Cl at the S position in cubic RbPaS₃ in Pm-3m (in the growth that favours it most) was studied in r²SCAN+rVV10 with HSE06 band edges, where its formation energy ΔEf with the Fermi level at the center of the bandgap equals 0.50 eV.